Calculated properties

PW91 run on InAlP₂ (No. 115) finished: unit cell volume = 94.96 Å³, number of atoms in the cell = 4, volume per atom = 23.74 Å³
LDA run on PdSn₂ (No. 225) finished: cell volume V = 261.7 Å³, number of formula units Z = 4
r²SCAN run on Mn₂RuGe₅ (No. 118) finished: cell volume V = 481.3 Å³, number of formula units Z = 4
r2SCAN+rVV10 run on CoRu₂Cu (No. 123) finished: unit cell volume = 49.32 Å³, number of formula units Z = 1, volume per atom = 12.33 Å³